Formula	Space group	System	Method	μn at 900 K from AMSET [cm²/(V s)]	Electron drift mobility along the second-best axis at T = 900 K from AMSET [cm²/(V s)]	Ratio of POP to total scattering rate for electrons in the pristine crystal at T = 900 K [%]	1/τ_POP (electrons, pure crystal, 900 K) [per ps]	μe (n = 10¹⁹ cm⁻³, 900 K, AMSET) [cm²/(V s)]	Electrical conductivity at an electron concentration of 10¹⁹ cm⁻³ and 900 K (AMSET) [S/cm]
ZnBeTe2	I-42d, No. 122	temperature: 900, bands: hse06, carriers: electrons, doping: 19	AMSET without the carriers' screening of phonons (r2SCAN's bands fitted to HSE06's, with spin-orbit coupling)	29	37	87	112.4	23	37